DFT results

compound; symmetry; system; functional; remark; result
RhNb3(PO4)6; R3; holes; HSE06 + SOC; The holes are so heavy that they may hop rather than move in bands, which the calculation assumes; "Seebeck coefficient at 300 K (doping 1e+18 per cm³) 725 μV/K; Seebeck coefficient at 300 K (doping 1e+19 per cm³) 527 μV/K; Seebeck coefficient at 300 K (doping 1e+20 per cm³) 326 μV/K; Seebeck coefficient at 300 K (doping 1e+21 per cm³) 108 μV/K"
monoclinic Mg₂TaN₃; #15; positive charge carriers (holes); HSE06 + SOC; -; "Seebeck coefficient at 300 K (doping 1e+18 per cm³) 442 μV/K; Seebeck coefficient at 300 K (doping 1e+19 per cm³) 249 μV/K; Seebeck coefficient at 300 K (doping 1e+20 per cm³) 91 μV/K; Seebeck coefficient at 300 K (doping 1e+21 per cm³) 27 μV/K"
monoclinic Al₂Ge₂O₇; #14; positive charge carriers (holes); r2SCAN + SOC; -; "Seebeck coefficient at 300 K (doping 1e+18 per cm³) 740 μV/K; Seebeck coefficient at 300 K (doping 1e+19 per cm³) 542 μV/K; Seebeck coefficient at 300 K (doping 1e+20 per cm³) 346 μV/K; Seebeck coefficient at 300 K (doping 1e+21 per cm³) 166 μV/K"
tetragonal NiRhAs; #129; positive charge carriers (holes); HSE06 + SOC; -; "Seebeck coefficient at 300 K (doping 1e+18 per cm³) -5 μV/K; Seebeck coefficient at 300 K (doping 1e+19 per cm³) -5 μV/K; Seebeck coefficient at 300 K (doping 1e+20 per cm³) -5 μV/K; Seebeck coefficient at 300 K (doping 1e+21 per cm³) -7 μV/K"
Ca10(PO4)6Se; P-3; electrons; r2SCAN + SOC; -; "Seebeck coefficient at 300 K (doping 1e+18 per cm³) -485 μV/K; Seebeck coefficient at 300 K (doping 1e+19 per cm³) -291 μV/K; Seebeck coefficient at 300 K (doping 1e+20 per cm³) -124 μV/K; Seebeck coefficient at 300 K (doping 1e+21 per cm³) -30 μV/K"
tetragonal ZnGa₂SiAs₄; #121; conduction-band electrons; r2SCAN + SOC; -; "Seebeck coefficient at 300 K (doping 1e+18 per cm³) -344 μV/K; Seebeck coefficient at 300 K (doping 1e+19 per cm³) -163 μV/K; Seebeck coefficient at 300 K (doping 1e+20 per cm³) -59 μV/K; Seebeck coefficient at 300 K (doping 1e+21 per cm³) -43 μV/K"
orthorhombic SiO₂; #36; positive charge carriers (holes); r2SCAN + SOC; The holes are so heavy that they may hop rather than move in bands, which the calculation assumes; "Seebeck coefficient at 300 K (doping 1e+18 per cm³) 708 μV/K; Seebeck coefficient at 300 K (doping 1e+19 per cm³) 509 μV/K; Seebeck coefficient at 300 K (doping 1e+20 per cm³) 312 μV/K; Seebeck coefficient at 300 K (doping 1e+21 per cm³) 127 μV/K"
cubic ordered Mg₀.₇₅Hg₀.₂₅Se; #215; positive charge carriers (holes); r2SCAN + SOC; -; "Seebeck coefficient at 300 K (doping 1e+18 per cm³) 584 μV/K; Seebeck coefficient at 300 K (doping 1e+19 per cm³) 388 μV/K; Seebeck coefficient at 300 K (doping 1e+20 per cm³) 201 μV/K; Seebeck coefficient at 300 K (doping 1e+21 per cm³) 75 μV/K"
monoclinic Sr(SCN)₂; #15; positive charge carriers (holes); r2SCAN + SOC; -; "Seebeck coefficient at 300 K (doping 1e+18 per cm³) 668 μV/K; Seebeck coefficient at 300 K (doping 1e+19 per cm³) 470 μV/K; Seebeck coefficient at 300 K (doping 1e+20 per cm³) 273 μV/K; Seebeck coefficient at 300 K (doping 1e+21 per cm³) 95 μV/K"
cubic ordered GaAs₀.₇₅P₀.₂₅; #215; positive charge carriers (holes); r2SCAN + SOC; -; "Seebeck coefficient at 300 K (doping 1e+18 per cm³) 444 μV/K; Seebeck coefficient at 300 K (doping 1e+19 per cm³) 253 μV/K; Seebeck coefficient at 300 K (doping 1e+20 per cm³) 106 μV/K; Seebeck coefficient at 300 K (doping 1e+21 per cm³) 40 μV/K"
trigonal Bi₂Te₃; #164; conduction-band electrons; r2SCAN + SOC; The undoped crystal's own electrons and holes change the coefficient by 10 μV/K or more up to 10¹⁸ per cm³ at 300 K, up to 10¹⁹ at 600 K and up to 10²⁰ at 900 K, and the second set's often at heavier doping and lower temperature too. Those values hang on the gap, and on giving electrons and holes the same relaxation time. r2SCAN usually makes a gap too narrow. HSE06 gives these bands a gap of 0.11 eV; "Seebeck coefficient at 300 K (doping 1e+18 per cm³) -130 μV/K; Seebeck coefficient at 300 K (doping 1e+19 per cm³) -156 μV/K; Seebeck coefficient at 300 K (doping 1e+20 per cm³) -39 μV/K"
trigonal YCuSeS; #156; conduction-band electrons; HSE06 + SOC; -; "Seebeck coefficient at 300 K (doping 1e+18 per cm³) -680 μV/K; Seebeck coefficient at 300 K (doping 1e+19 per cm³) -482 μV/K; Seebeck coefficient at 300 K (doping 1e+20 per cm³) -285 μV/K; Seebeck coefficient at 300 K (doping 1e+21 per cm³) -100 μV/K"
hexagonal NaSnP; #186; conduction-band electrons; HSE06 + SOC; -; "Seebeck coefficient at 300 K (doping 1e+18 per cm³) -476 μV/K; Seebeck coefficient at 300 K (doping 1e+19 per cm³) -284 μV/K; Seebeck coefficient at 300 K (doping 1e+20 per cm³) -123 μV/K; Seebeck coefficient at 300 K (doping 1e+21 per cm³) -32 μV/K"
cubic La₄Ge₃; #220; positive charge carriers (holes); HSE06 + SOC; -; "Seebeck coefficient at 300 K (doping 1e+18 per cm³) -22 μV/K; Seebeck coefficient at 300 K (doping 1e+19 per cm³) 6 μV/K; Seebeck coefficient at 300 K (doping 1e+20 per cm³) 51 μV/K; Seebeck coefficient at 300 K (doping 1e+21 per cm³) 22 μV/K"
monoclinic BaVO₂(PO₄); #14; conduction-band electrons; HSE06 + SOC; The electrons are so heavy that they may hop rather than move in bands, which the calculation assumes; "Seebeck coefficient at 300 K (doping 1e+18 per cm³) -721 μV/K; Seebeck coefficient at 300 K (doping 1e+19 per cm³) -523 μV/K; Seebeck coefficient at 300 K (doping 1e+20 per cm³) -325 μV/K; Seebeck coefficient at 300 K (doping 1e+21 per cm³) -130 μV/K"
triclinic Y₃TaO₇; #2; conduction-band electrons; HSE06 + SOC; -; "Seebeck coefficient at 300 K (doping 1e+18 per cm³) -638 μV/K; Seebeck coefficient at 300 K (doping 1e+19 per cm³) -440 μV/K; Seebeck coefficient at 300 K (doping 1e+20 per cm³) -242 μV/K; Seebeck coefficient at 300 K (doping 1e+21 per cm³) -68 μV/K"